Within TM, Mo₃TiC₂Sn₂ (P3m1) is found to have a ΔE_f of -0.33 eV atom⁻¹.
Ra₂CmMoO₆ (I4/mmm) was studied in r2SCAN+U shifted to the HSE06 gap, where its ordinary refractive index at 589 nm equals 2.45 and its refractive index for 589 nm light polarised parallel to the c-axis equals 2.56.
Within DFT (r2SCAN), YPtGa2Al4 (P4/mmm) is found to have a V_zz at the Al nucleus of 2.20 ×10²¹ V/m², an EFG asymmetry parameter η at the Al site of 0.66, a magnitude of C_Q(Al) of 7.81 MHz and a highest pure quadrupole resonance frequency of aluminum of 2.19 MHz.
Within r2SCAN+rVV10 with HSE06 band edges, a nitrogen-on-tellurium substitution in ScInTe₃ (scandium indium telluride) (Cmc2₁) (4a site (0, 0.4, 0.69), most favorable growth conditions for the defect) is found to have an energy of defect formation with the Fermi level at the gap centre of 1.56 eV.
LiSr2NTe (P4/mmm) was studied in DFT (r2SCAN), where its electron mass m* in the basal (ab) plane equals 0.30 m_0 and its electron effective mass along [001] equals 0.27 m_0.
intermetallic TiCoCuZn (F4̄3m) was studied in DFT (r2SCAN), where its bare conduction-electron plasma energy E_p equals 3.69 eV, its lowest volume plasmon energy E_p equals 14.85 eV, its α_s (opaque sample) equals 46 %, its luminous transmittance of a 10 nm thick film equals 24 % and its avg. Im ε_inter for λ from 800 to 2500 nm equals 34.
A germanium-on-silicon substitution in LaV₂Si₂C (P4/mmm) (1-in-8 replacement) was studied in r2SCAN+SOC, where its density of states N(E) averaged over approximately E_F ± 0.4 eV equals 0.615 states/eV per atom.
Within hybrid DFT (HSE06), Li₂CoSnO₄ (lithium cobalt tin oxide) (C2) is found to have a theoretical E_g (direct) of 3.01 eV and a theoretical band gap with SOC of 2.87 eV.
Within PET-MAD-S 1.6 (machine-learned potential), a neutral Ti vacancy (site 2 of 2) in WTi3Mo2C6 (C2/m) (36-atom cell, from the pure elements) is found to have a defect formation energy of 4.84 eV.
The (1 1 0) facet of full-Heusler Ba₂AuSb (t_film = 5.7 Å) was studied in DFT (PBEsol), where its surface EA equals 2.59 eV.
Within r2SCAN+rVV10, a fcc Al(111)/rhombohedral BaSnF₆(101̄0) junction, lattice match 4 (remark: this method failed a lab check: work of separation) is found to have an interface separation energy of 0.238 J/m2.
Within DFT (r2SCAN), intermetallic Sr₄CdAg₃In₄ (Pm) is found to have a ρ of 6.153 g/cm^3, a mean nearest-neighbour distance of 3.050 Å, a lattice parameter along the a axis of 7.994 Å, a b-axis lattice constant of 4.975 Å, a unit cell dimension c of 8.454 Å and a ∠(a, c) of the conventional cell of 90.70 degrees.
Within DFT (r2SCAN), monoclinic cesium hydrogen sulfate is found to have a DOS effective mass m_d* of the conduction band of 0.50 m_0, a conduction-band effective DOS at 300 K of 8.9e+18 cm^-3, a CB1–CB2 separation of 1.42 eV, a density-of-states mass m_d* for holes of 32 m_0, an effective DOS N_v (T = 300 K) of 4.5e+21 cm^-3 and a ΔE(VB1–VB2) of 0.00 eV.
Within DFT (PBEsol), ordered Ba₀.₅Ca₀.₅Al₂Se₂Te₂ (C222) is found to have an electron band mass of 0.39 m_0.
Within r2SCAN+rVV10, C30H18F4 (P-1) is found to have an average net Bader charge per C atom of 0.06 e, an average net Bader charge per H atom of 0.06 e and an average net Bader charge per F atom of -0.70 e.
intermetallic HfGa₇ (Fm3̄m) was studied in DFT (r2SCAN) (remark: metallic, and in good metals electrons carry most of the heat), where its K/G equals 5.59, its longitudinal speed of sound equals 3.57 km s⁻¹, its sound velocity v_T (shear mode) equals 1.36 km s⁻¹, its Debye velocity equals 1.54 km s⁻¹, its Debye temperature θ_D equals 177 K and its theoretical minimum κ_L equals 0.52 W/mK.
intermetallic Y₅Ni₁₉ (R3̄m) was studied in DFT (r2SCAN), where its ρλ along the worst axis equals 22.3 ×10⁻¹⁶ Ω m² and its transport spin polarization equals 12 %.
Within DFT (r2SCAN), Tl₂BiO₅ (thallium bismuth oxide) (C2/c) is found to have a cell volume per atom of 15.3 Å^3/atom.
Within DFT (r2SCAN), SrIn₂I₄ (strontium indium iodide) (C2/m) is found to have a cell volume per atom of 44.4 Å^3/atom.
RbTlCdBr₄ (rubidium thallium cadmium bromide) (P2₁/m) was studied in r2SCAN+rVV10, where its electron band mass equals 1.10 m_0.
Interstitial Pb in PbTi3O7 (P21/m) was studied in hybrid DFT (HSE06), where its E(4+/2+) - E_VBM equals 0.92 eV and its E_CBM - E(4+/2+) equals 2.40 eV.
Within r2SCAN+rVV10, AlSeI (Pca2₁) is found to have an electron band mass of 0.98 m_0.
Within r2SCAN + SOC, YWN₃ (yttrium tungsten nitride) (Ama2) is found to have an intrinsic conductivity per unit relaxation time (σ/τ) at T = 900 K of 0.00025 ×10¹⁸ per Ω m s.
Within r2SCAN+rVV10, Ba₅Au₂O₂ (barium gold oxide) (C2/m) is found to have a ρλ along the worst axis of 45.6 ×10⁻¹⁶ Ω m².